First-principles data

Fe-Co compound FeCo (Fd$\bar{3}$m, cubic), dilute Sb impurity
functional: r²SCAN
solution energy of Sb: 0.88 eV
ΔH$_{sol}$(Sb) at saturation: 1.03 eV
volume change per Sb solute atom: 8.9 Å3